DFT results

| Compound | Symmetry | Case | observed | Functional | Remark | Result |
|---|---|---|---|---|---|---|
| RbPbBiBr6 | P-31c | - | - | r²SCAN + spin-orbit coupling | - | hole-band spin splitting 0.00 meV; k-linear spin-splitting coefficient of the valence band 0.00 eV Å; spin-orbit-induced spin splitting in the conduction band 0.00 meV; coefficient α of the linear-in-k spin splitting in the conduction band 0.00 eV Å |
| Er3SiO4(SeO3)2F | Pnna | - | - | r2SCAN | - | m_h* along a 3.0 m₀; m_h* along c 8.3 m₀; hole effective mass along b 34 m₀ |
| Si | - | Ni_i-N_Si complex | - | r2SCAN | - | binding energy E_b for (N_Si–Ni_i)⁺ formed from N_Si⁺ + Ni_i⁰ (positive means attraction) 0.39 eV |
| alpha-Hg2MoO4 | - | conduction electrons | - | r²SCAN + spin-orbit coupling | - | S at carrier concentration 1e+18 cm⁻³ and T = 900 K -724 μV/K; S at carrier concentration 1e+19 cm⁻³ and T = 900 K -526 μV/K; S at carrier concentration 1e+20 cm⁻³ and T = 900 K -329 μV/K; S at carrier concentration 1e+21 cm⁻³ and T = 900 K -146 μV/K |
| ZnSiP2 | Pna21 | - | ZnSiP2 (I-42d): formation enthalpy = -123.9 kJ/mol | r2SCAN | - | formation energy per atom -0.40 eV/atom |
| ScTi5C6 | C2/m | - | - | r2SCAN | - | average Bader volume of Sc 8.4 Å³; average Bader volume of Ti 7.9 Å³; average Bader volume of C 13.0 Å³ |
| BiPdSbO6 | P312 | - | - | HSE06 + spin-orbit coupling | - | undoped Seebeck coefficient at 900 K -322 μV/K |
| Cmcm Hf3AlN(001) on F-43m ZnSe(110) | - | - | - | r²SCAN+rVV10 | this method failed a lab check: work of separation | work per unit area to separate the interface into two free surfaces 1.72 J/m² |
| cubic InN | - | p-type carriers | - | r²SCAN + spin-orbit coupling | The undoped crystal's own electrons and holes change the coefficient by 10 μV/K or more up to 10²⁰ per cm³ at 300 K, up to 10²⁰ at 600 K and up to 10²⁰ at 900 K, and the second set's often at heavier doping and lower temperature too. Those values, of which some even have their sign reversed, hang on the gap, and on giving electrons and holes the same relaxation time. r2SCAN can close a real gap. HSE06 gives these bands a gap of 0.48 eV | S at carrier concentration 1e+18 cm⁻³ and T = 900 K -42 μV/K; S at carrier concentration 1e+19 cm⁻³ and T = 900 K -16 μV/K; S at carrier concentration 1e+20 cm⁻³ and T = 900 K 200 μV/K; S at carrier concentration 1e+21 cm⁻³ and T = 900 K 182 μV/K |
| TaNb6Pd | I4/mmm | - | - | LDA | - | V/N 16.8 Å³/atom |
| Pm-3m MgPd(100) on P-3m1 SrMg2Bi2(10-11) | - | - | - | r²SCAN+rVV10 with HSE06 band edges | this method failed a lab check: a barrier's change between two metals on one substrate | Φ_Bn 0.51 eV |
| inverse spinel NiFe2O4 | Imma | - | - | HSE06 | - | computed VBM–CBM gap 2.53 eV |